Calculated properties

* YMn2Ge2 in I4/mmm, #139: r²SCAN vibrational free energy (50 K) 31 meV/atom, vibrational free energy (100 K) 27 meV/atom, vibrational free energy (200 K) 9 meV/atom, vibrational free energy (298 K) -21 meV/atom, vibrational free energy (600 K) -154 meV/atom, vibrational free energy (1000 K) -390 meV/atom